First-principles data

| formula | space group | case | functional | remark | result |
|---|---|---|---|---|---|
| hafnon (HfSiO4) | - | hafnium-site titanium neighboring a vacant silicon site | r²SCAN | the host may rearrange around Ti_Hf–v_Si(+1); a lower state of Ti_Hf–v_Si(+1) may be missing; Ti_Hf–v_Si(0) can rearrange into a lower defect; the host may rearrange around Ti_Hf–v_Si(0); Ti_Hf–v_Si can rearrange into a lower defect | metastable transition level above valence band (+1/0) 1.63 eV |
| B4 ZnO | - | zinc-site indium neighboring interstitial hydrogen | HSE | - | metastable transition level above valence band (+1/0) 2.18 eV; metastable transition level below conduction band (+1/0) 0.35 eV |
| monoclinic HfO2 | P21/c | La on Hf's site next to interstitial H | HSE | - | metastable transition level above valence band (0/-1) 5.57 eV; metastable transition level below conduction band (0/-1) 0.12 eV; metastable transition level above valence band (-1/-2) 2.80 eV; metastable transition level below conduction band (-1/-2) 2.89 eV |
| 3C-GaP | - | gallium-site cadmium neighboring a vacant phosphorus site | r²SCAN | - | metastable transition level above valence band (+2/+1) 0.16 eV; metastable transition level above valence band (+1/0) -0.20 eV |
| cubic Y2O3 | Ia-3, No. 206 | oxygen-site nitrogen | HSE | - | metastable transition level above valence band (+1/0) 1.49 eV; metastable transition level below conduction band (+1/0) 4.17 eV |
| alpha-SnO | - | oxygen-site nitrogen neighboring a vacant oxygen site | HSE | - | metastable transition level above valence band (+1/0) 0.58 eV; metastable transition level below conduction band (+1/0) 0.03 eV; metastable transition level above valence band (0/-1) 0.43 eV; metastable transition level below conduction band (0/-1) 0.18 eV |
| C | Fd-3m, No. 227 | magnesium on a lattice site neighboring magnesium on a lattice site | HSE | - | metastable transition level above valence band (+1/0) 1.25 eV; metastable transition level below conduction band (+1/0) 4.05 eV; metastable transition level above valence band (0/-1) 2.17 eV; metastable transition level below conduction band (0/-1) 3.13 eV; metastable transition level above valence band (-1/-2) 0.06 eV; metastable transition level below conduction band (-1/-2) 5.25 eV |
| bromellite (BeO) | - | beryllium-site lithium neighboring a vacant oxygen site | HSE | Li_Be–v_O(-3) is lower with its parts further apart | metastable transition level above valence band (-2/-3) 8.85 eV; metastable transition level below conduction band (-2/-3) 0.73 eV |
| InGaZnO4 | P2/m, No. 10 | zinc-site aluminum neighboring a vacant indium site, an ordered alloy | HSE | Al_Zn–v_In(0) can rearrange into a lower defect; Al_Zn–v_In can rearrange into a lower defect | metastable transition level above valence band (0/-1) 0.74 eV; metastable transition level below conduction band (0/-1) 2.25 eV |